With DFT (r2SCAN), we obtain for GdMnON (P4/nmm) a formation energy of -1.96 eV per atom.
With DFT (r2SCAN), we obtain for YAg3Zn2 (P63/mmc) a formation energy of -0.20 eV per atom.
With HSEsol, we obtain for hexagonal pentatitanium trisilicide (P6$_3$/mcm) a formation energy of -0.87 eV per atom. Experiment gives Ti5Si3 (P63/mcm) a formation enthalpy of -580 kJ/mol (298 K).
Calculations on monoclinic Y$_2$Mg$_3$Zn$_2$ (C2/m) with DFT (r2SCAN) yield a formation energy of -0.22 eV per atom.
With DFT (r2SCAN), we obtain for tetragonal Sc$_8$Ag (I4/mmm) a formation energy of 0.03 eV per atom.
With DFT (r2SCAN), we obtain for orthorhombic NaAgSe (Cmme) (remark: doubtful: it relaxed to a cell whose proportions differ from the given one's by over 8%) a formation energy of -0.68 eV per atom.
Calculations on orthorhombic La$_2$MgAl$_2$ (Cmmm) with DFT (r2SCAN) yield a formation energy of -0.33 eV per atom.
With r²SCAN+rVV10, we obtain for orthorhombic RbKHI$_3$ (Cmcm) a formation energy of -1.09 eV per atom.